DFT results

At the r²SCAN level, Y2GaSe [Cmcm, No. 63] shows an Im ε_inter at ħω = 0.5 eV of 29, an Im ε_inter at ħω = 0.75 eV of 30, an Im ε_inter at ħω = 1 eV of 30, an Im ε_inter at ħω = 1.25 eV of 18, an Im ε_inter at ħω = 1.5 eV of 12 and an Im ε_inter at ħω = 2 eV of 10.
At the r²SCAN level, Sr3Pd3Al8 [Immm, No. 71] shows an Im ε_inter at ħω = 0.5 eV of 29, an Im ε_inter at ħω = 0.75 eV of 38, an Im ε_inter at ħω = 1 eV of 31, an Im ε_inter at ħω = 1.25 eV of 28, an Im ε_inter at ħω = 1.5 eV of 28 and an Im ε_inter at ħω = 2 eV of 19.
According to r²SCAN, Ca2C2I [P-1, No. 2] has an Im ε_inter at ħω = 0.5 eV of 14, an Im ε_inter at ħω = 0.75 eV of 5.8, an Im ε_inter at ħω = 1 eV of 3.8, an Im ε_inter at ħω = 1.25 eV of 4.9, an Im ε_inter at ħω = 1.5 eV of 3.2 and an Im ε_inter at ħω = 2 eV of 1.1.
At the r2SCAN+rVV10 level, BaSnAs [P4/nmm, No. 129] shows an Im ε_inter at ħω = 3 eV of 7.1 and an Im ε_inter at ħω = 5 eV of 7.9.
According to r²SCAN, Mo5Ge3 [I4/mcm, No. 140] has an Im ε_inter at ħω = 0.5 eV of 92, an Im ε_inter at ħω = 0.75 eV of 76, an Im ε_inter at ħω = 1 eV of 66, an Im ε_inter at ħω = 1.25 eV of 40, an Im ε_inter at ħω = 1.5 eV of 30 and an Im ε_inter at ħω = 2 eV of 26.
According to r²SCAN, full-Heusler Ni2MnSb has an Im ε_inter at ħω = 3 eV of 14 and an Im ε_inter at ħω = 5 eV of 7.8.
At the r²SCAN level, Co4PdSe8 [F-43m] shows an Im ε_inter at ħω = 3 eV of 10 and an Im ε_inter at ħω = 5 eV of 4.2.
At the r2SCAN+rVV10 level, BaCuBiAs [P4/nmm, No. 129] shows an Im ε_inter at ħω = 0.5 eV of 26, an Im ε_inter at ħω = 0.75 eV of 8.8, an Im ε_inter at ħω = 1 eV of 3.3, an Im ε_inter at ħω = 1.25 eV of 1.4, an Im ε_inter at ħω = 1.5 eV of 1.1 and an Im ε_inter at ħω = 2 eV of 2.2.
According to r²SCAN, Nb6WPt [I4/mmm] has an Im ε_inter at ħω = 0.5 eV of 123, an Im ε_inter at ħω = 0.75 eV of 84, an Im ε_inter at ħω = 1 eV of 65, an Im ε_inter at ħω = 1.25 eV of 50, an Im ε_inter at ħω = 1.5 eV of 40 and an Im ε_inter at ħω = 2 eV of 30.
At the r²SCAN level, Sc2Zn3Al3 [Amm2, No. 38] shows an Im ε_inter at ħω = 3 eV of 15 and an Im ε_inter at ħω = 5 eV of 11.
At the r²SCAN level, Sc4ZrRu [P4/mmm] shows an Im ε_inter at ħω = 3 eV of 13 and an Im ε_inter at ħω = 5 eV of 6.7.
At the r²SCAN level, Sc4SnSiC2 [P-6m2, No. 187] shows an Im ε_inter at ħω = 3 eV of 10 and an Im ε_inter at ħω = 5 eV of 7.3.
According to r²SCAN, MoRu5 [Cm, No. 8] has an Im ε_inter at ħω = 0.5 eV of 141, an Im ε_inter at ħω = 0.75 eV of 65, an Im ε_inter at ħω = 1 eV of 51, an Im ε_inter at ħω = 1.25 eV of 43, an Im ε_inter at ħω = 1.5 eV of 44 and an Im ε_inter at ħω = 2 eV of 49.
According to r²SCAN, Y4PtPS2 [P2/m, No. 10] has an Im ε_inter at ħω = 3 eV of 7.5 and an Im ε_inter at ħω = 5 eV of 7.2.
At the r²SCAN level, Sr2PdPt4Sb3 [P-4m2, No. 115] shows an Im ε_inter at ħω = 3 eV of 8.3 and an Im ε_inter at ħω = 5 eV of 5.9.
According to r²SCAN, Hf2TaSi2 [P4/mbm] has an Im ε_inter at ħω = 0.5 eV of 46, an Im ε_inter at ħω = 0.75 eV of 33, an Im ε_inter at ħω = 1 eV of 29, an Im ε_inter at ħω = 1.25 eV of 27, an Im ε_inter at ħω = 1.5 eV of 25 and an Im ε_inter at ħω = 2 eV of 17.